Simulation summary

At the MVS level, Fe2CuAl2Ga (I4/mmm) (remark: another spin order may be lower) shows a total spin moment of 3.77 μB per formula unit.
According to r2SCAN, HfTaMn2 (Fm-3m) (remark: another spin order may be lower) has a total magnetic moment of 0.52 μB per formula unit.
According to r2SCAN, AlSi6 (R-3m) has a total spin moment of 0.00 μB per formula unit.
At the r²SCAN+rVV10 level, Mg4SnO5 (P21/c) shows a magnetic moment of 0.00 μB/formula unit.